Calculated properties

cubic Laves phase LuAl2 [Fd-3m]; PET-OMATPES (a learned potential that was trained on r2SCAN), at its own relaxed structure and not DFT's; cell volume V: 457.9 Å³; number of atoms in the cell: 24
alpha-TiNI; rev-vdW-DF2; cell volume V (6 atoms): 125.0 Å³; volume per atom: 20.84 Å³
Dy2Co3Ga9 [Cmcm, no. 63]; r2SCAN; cell volume V (Z = 4): 857.9 Å³
Sc2In3AlN6 [Cm, no. 8]; PBE; cell volume V (Z = 2): 283.4 Å³
Ni4BGe [P4/mmm, no. 123]; HSE06; cell volume V (Z = 1): 66.78 Å³; volume per atom: 11.13 Å³
Sc3PdAl3Ge2 [P-62m, no. 189]; r2SCAN; cell volume V (Z = 1): 157.2 Å³; volume per atom: 17.47 Å³
ordered Hf0.5Zr0.5I4 [P2, no. 3]; PBE+D3(BJ); cell volume V (10 atoms): 397.7 Å³
Ta5W3 [Cmmm, no. 65]; PBEsol; cell volume V: 268.5 Å³; number of formula units Z: 2
Be2GeON2 [P3m1, no. 156]; r2SCAN; cell volume V (6 atoms): 51.36 Å³
NaKSe [Cmme]; PBEsol; cell volume V (Z = 4): 409.8 Å³
CuGeP2 [I-42d, no. 122]; r2SCAN; cell volume V (Z = 4): 297.3 Å³
HfGeO4 [P21/c, no. 14]; MACE-MPA-0 (machine-learned potential); cell volume V: 133.5 Å³; number of atoms in the cell: 12
TaC [P-62m, no. 189]; r2SCAN; cell volume V: 72.96 Å³; number of atoms in the cell: 6
BaCaOS [P63mc, no. 186]; SevenNet-l3i5 (machine-learned potential); cell volume V (8 atoms): 212.2 Å³
MgScNO [P4/mmm, no. 123]; PBEsol; cell volume V (Z = 1): 41.86 Å³; volume per atom: 10.46 Å³
InBi [P4/nmm, no. 129]; OFR2; cell volume V: 119.6 Å³; number of atoms in the cell: 4
marcasite-type OsAs2; WC; cell volume V (Z = 2): 103.3 Å³
Ca3Zn9In2Ga [Fmm2]; SevenNet-0 (machine-learned potential); cell volume V: 1239 Å³; number of atoms in the cell: 60
CdSiNSb [P3m1]; r2SCAN; cell volume V: 84.89 Å³; number of atoms in the cell: 4
Cu2ZnI4 [I-42m]; GFN1-xTB (tight binding); cell volume V (Z = 2): 458.8 Å³
NaLa2FeO6 [R-3, no. 148]; PBEsol; cell volume V (hexagonal axes, 30 atoms): 362.1 Å³
PrCuO3 [R-3c, no. 167]; r2SCAN+U; cell volume V (hexagonal axes, Z = 6): 340.5 Å³; volume per atom: 11.35 Å³
Al2TiO5 [C2/c, no. 15]; r2SCAN; cell volume V (Z = 4): 299.8 Å³
Ti3P-type Nb3Si; revTPSS; cell volume V (32 atoms): 536.3 Å³
rock-salt NbC [Fm-3m, no. 225]; optB88-vdW; cell volume V: 90.64 Å³; number of formula units Z: 4
In2GaAl3P6 [P-4m2, no. 115]; PET-OMat-S (machine-learned potential); cell volume V: 270.8 Å³; number of formula units Z: 1
Hg3Cd8MnTe12 [P1, no. 1]; r2SCAN+rVV10; cell volume V: 823.7 Å³; number of atoms in the cell: 24
CuHg2BS4 [I-4, no. 82]; r2SCAN; cell volume V: 307.5 Å³; number of atoms in the cell: 16; volume per atom: 19.22 Å³
Hg2SnGeP4 [I-4, no. 82]; PET-OMat-S (machine-learned potential); cell volume V: 396.4 Å³; number of atoms in the cell: 16
CuAu-I GaAlAs2; PBE; cell volume V: 95.39 Å³; number of formula units Z: 1
CaC4O4 [I41/amd, no. 141]; HSE06; cell volume V (36 atoms): 492.9 Å³
LiY4Zn2Al [R-3m, no. 166]; HSE06; cell volume V (hexagonal axes, Z = 3): 571.5 Å³